Simulation summary

AuCrSe4 (P2/m, no. 10) was studied in DFT-r2SCAN, where its mean phonon frequency equals 158 cm-1, its first-moment Debye temperature equals 303 K, its maximum phonon gap equals 16 cm-1, its zero-point vibrational energy (ZPVE) equals 29.4 meV atom⁻¹ and its cv at 298 K equals 0.250 J g⁻¹ K⁻¹.
SmBi2O4Cl (P4/mmm) was studied in DFT-r2SCAN, where its average frequency weighted by the Sm partial VDOS equals 138 cm-1, its average frequency weighted by the Bi partial VDOS equals 113 cm-1, its average frequency weighted by the O partial VDOS equals 390 cm-1 and its average frequency weighted by the Cl partial VDOS equals 112 cm-1.
SrCa4Te5 (I4/mmm, no. 139) was studied in r2SCAN+rVV10, where its average frequency weighted by the Sr partial VDOS equals 121 cm-1, its average frequency weighted by the Ca partial VDOS equals 153 cm-1 and its average frequency weighted by the Te partial VDOS equals 92 cm-1.
Ca6MnO8 (Fm-3m, no. 225) was studied in r2SCAN+U, where its average frequency weighted by the Ca partial VDOS equals 242 cm-1, its average frequency weighted by the Mn partial VDOS equals 310 cm-1 and its average frequency weighted by the O partial VDOS equals 389 cm-1.
Within DFT-r2SCAN, LaHfSbO6 (P-31c, no. 163) is found to have an average frequency weighted by the La partial VDOS of 117 cm-1, an average frequency weighted by the Hf partial VDOS of 156 cm-1, an average frequency weighted by the Sb partial VDOS of 241 cm-1 and an average frequency weighted by the O partial VDOS of 435 cm-1.
Within DFT-r2SCAN, NaLuS2 (R-3m, no. 166) is found to have an average frequency weighted by the Na partial VDOS of 157 cm-1, an average frequency weighted by the Lu partial VDOS of 105 cm-1 and an average frequency weighted by the S partial VDOS of 235 cm-1.
Within DFT-r2SCAN, FeB-type HfSi is found to have an average frequency weighted by the Hf partial VDOS of 133 cm-1 and an average frequency weighted by the Si partial VDOS of 341 cm-1.
Ga2SiF6 (Pnnm, no. 58) was studied in DFT-r2SCAN, where its average frequency weighted by the Ga partial VDOS equals 89 cm-1, its average frequency weighted by the Si partial VDOS equals 547 cm-1 and its average frequency weighted by the F partial VDOS equals 327 cm-1.
CsCl-type USb was studied in r2SCAN+rVV10, where its average frequency weighted by the U partial VDOS equals 80 cm-1 and its average frequency weighted by the Sb partial VDOS equals 114 cm-1.
LiSO3F (C2/m) was studied in r2SCAN+rVV10, where its average frequency weighted by the Li partial VDOS equals 390 cm-1, its average frequency weighted by the S partial VDOS equals 688 cm-1, its average frequency weighted by the O partial VDOS equals 514 cm-1 and its average frequency weighted by the F partial VDOS equals 350 cm-1.
zinc-blende GaP was studied in DFT-r2SCAN, where its average frequency weighted by the Ga partial VDOS equals 181 cm-1 and its average frequency weighted by the P partial VDOS equals 322 cm-1.
Within r2SCAN+U, BaNi(SeO4)2 (R-3, no. 148) is found to have an average frequency weighted by the Ba partial VDOS of 83 cm-1, an average frequency weighted by the Ni partial VDOS of 212 cm-1, an average frequency weighted by the Se partial VDOS of 338 cm-1 and an average frequency weighted by the O partial VDOS of 449 cm-1.
Na2AuBi (Cmcm) was studied in r2SCAN+rVV10, where its average frequency weighted by the Na partial VDOS equals 131 cm-1, its average frequency weighted by the Au partial VDOS equals 64 cm-1 and its average frequency weighted by the Bi partial VDOS equals 77 cm-1.
AgMoO3F (P21/m) was studied in DFT-r2SCAN, where its average frequency weighted by the Ag partial VDOS equals 89 cm-1, its average frequency weighted by the Mo partial VDOS equals 275 cm-1, its average frequency weighted by the O partial VDOS equals 430 cm-1 and its average frequency weighted by the F partial VDOS equals 267 cm-1.
MgBeS2 (Cm) was studied in DFT-r2SCAN, where its average frequency weighted by the Mg partial VDOS equals 274 cm-1, its average frequency weighted by the Be partial VDOS equals 452 cm-1 and its average frequency weighted by the S partial VDOS equals 263 cm-1.
SrNi2Al9 (P6/mmm, no. 191) was studied in DFT-r2SCAN, where its average frequency weighted by the Sr partial VDOS equals 86 cm-1, its average frequency weighted by the Ni partial VDOS equals 214 cm-1 and its average frequency weighted by the Al partial VDOS equals 248 cm-1.